DFT results

DFT (r2SCAN) gives yttrium oxyorthogermanate in C2/c, #15 a wavenumber shift per unit pressure of the highest-lying mode of 6.2 cm-1/GPa, a mode Grüneisen parameter of the highest-frequency phonon of 0.60 and an elastic bulk modulus of 79 GPa.